formula; space group; functional; current-weighted electron mean free path at 300 K [nm]; magnitude of the current spin polarization [%]
orthorhombic Co2InSm; Pmma, orthorhombic; PBEsol; 1.4; 0.0